Simulation summary

monoclinic FeLi2O8S2 by r2SCAN+U and HSE06 → band center of the strongest IR absorption 1103 cm-1, integrated IR intensity (strongest peak) 1905 km/mol, total intensity of the IR-active modes 7988 km/mol, highest LO frequency of the IR-active modes 1249 cm-1
chalcopyrite CuBSe2 [I-42d] by r²SCAN → band center of the strongest IR absorption 579 cm-1, integrated IR intensity (strongest peak) 416 km/mol, total intensity of the IR-active modes 881 km/mol, highest LO frequency of the IR-active modes 595 cm-1
CHF2KO4S2 [P21/c] by r2SCAN+rVV10 and r2SCAN → band center of the strongest IR absorption 1363 cm-1, integrated IR intensity (strongest peak) 837 km/mol, total intensity of the IR-active modes 4397 km/mol, highest LO frequency of the IR-active modes 3189 cm-1
Ca3STe2 [No. 164] by r2SCAN+rVV10 and r2SCAN → band center of the strongest IR absorption 189 cm-1, integrated IR intensity (strongest peak) 1078 km/mol, total intensity of the IR-active modes 2056 km/mol, highest LO frequency of the IR-active modes 287 cm-1
orthorhombic yttrium orthoaluminate by r²SCAN → band center of the strongest IR absorption 442 cm-1, integrated IR intensity (strongest peak) 757 km/mol, total intensity of the IR-active modes 4313 km/mol, highest LO frequency of the IR-active modes 762 cm-1
FeHC5O4 [No. 12] by r2SCAN+U and HSE06 → band center of the strongest IR absorption 1542 cm-1, integrated IR intensity (strongest peak) 2635 km/mol, total intensity of the IR-active modes 6792 km/mol, highest LO frequency of the IR-active modes 3214 cm-1
Mg(AsF6)2 [P-1] by r2SCAN+rVV10 and r2SCAN → band center of the strongest IR absorption 621 cm-1, integrated IR intensity (strongest peak) 485 km/mol, total intensity of the IR-active modes 3418 km/mol, highest LO frequency of the IR-active modes 794 cm-1
SrSn3Se4 [Pm] by r2SCAN+rVV10 and r2SCAN → band center of the strongest IR absorption 108 cm-1, integrated IR intensity (strongest peak) 763 km/mol, total intensity of the IR-active modes 2998 km/mol, highest LO frequency of the IR-active modes 205 cm-1
thulium disilicate [No. 12] by r²SCAN → band center of the strongest IR absorption 911 cm-1, integrated IR intensity (strongest peak) 2056 km/mol, total intensity of the IR-active modes 8915 km/mol, highest LO frequency of the IR-active modes 1166 cm-1
lanthanum zirconate [No. 227] by r²SCAN → band center of the strongest IR absorption 318 cm-1, integrated IR intensity (strongest peak) 7539 km/mol, total intensity of the IR-active modes 13502 km/mol, highest LO frequency of the IR-active modes 654 cm-1
Ba2NiO8P2 [No. 14] by r2SCAN+U and HSE06 → band center of the strongest IR absorption 999 cm-1, integrated IR intensity (strongest peak) 1561 km/mol, total intensity of the IR-active modes 7952 km/mol, highest LO frequency of the IR-active modes 1169 cm-1